DFT results

FeCoB2 (Pmn21, #31) / PBEsol / net magnetic moment: 1.07 μB per formula unit